DFT results

Crystal	Symmetry	Method	Unscreened plasma frequency [eV]	RMS Fermi velocity [×10⁵ m/s]	Figure of merit ρ_0λ [×10⁻¹⁶ Ω m²]	ħω_p,min [eV]	Largest intraband plasma frequency [eV]	Figure of merit ρλ along the optimal transport axis [×10⁻¹⁶ Ω m²]
tetragonal BaRh2P4	#139	r2SCAN	4.21	5.46	16.2	3.46	4.53	13.7